half-Heusler ErPdBi by rev-vdW-DF2 => formation energy per atom -0.93 eV/atom
Rb2CrO3 [#15] by hybrid DFT (HSE06) => size of the largest magnetic moment inside any chromium atomic sphere 1.60 μ_B